Calculated properties

[HLE17] SrSnSb2O8 (C2/m): mean electron mass = 0.48 electron masses
[DFT (PBEsol)] Ra2ZnBi2 (Ibam, orthorhombic) (remark: doubtful: the gap is so narrow that the bands may be inverted): mean electron mass = 0.03 electron masses
[DFT-LDA] LiTaPtZn (F-43m, cubic): mean electron mass = 0.31 electron masses
[r²SCAN+rVV10] MFM-300(In) (C16H8In2O10): mean electron mass = 30.00 electron masses